| Crystal | Space group | System | Functional | Result |
|---|---|---|---|---|
| Cr2 Mg1 O4 | I4_1/amd, #141 | Ni-for-Cr substitution, 1 in 8 | DFT-PBEsol | substitutional energy 2.95 eV |
| Br1 Gd1 H2 S2 | P2_1/m, #11 | - | r2SCAN+rVV10 | mean Gd spin moment together with the spin it induces in its surroundings 7 Bohr magnetons |
| Nb1 Te1 Ti2 | P4/mmm, #123 | - | DFT-r2SCAN | 450 nm reflectance 48 %; 550 nm reflectance 53 %; 633 nm reflectance 51 %; 650 nm reflectance 53 % |
| Cd4 Te5 Zn1 | I-4, #82 | (2 1 0) surface | r2SCAN+rVV10 | surface energy σ 0.38 J m-2 |